PBEsol + spin-orbit coupling predicts that NiGaSn [F-43m, No. 216] has a ħω_ph at 50% of cumulative ρ(77 K) of 14 meV. r²SCAN gives BaCa₂MoN₄ [Pmn2₁, No. 31] a volume of 18.3 Å³ per atom. r²SCAN predicts that SrPbTeO₆ [P-31c, No. 163] has a calculated smallest same-k valence-to-conduction gap with SOC of 2.40 eV. r2SCAN+rVV10 predicts that PtSb(10-10)/PdS₂(001) (remark: this method failed a lab check: work of separation) has a work of separation W_sep of 0.48 J m⁻².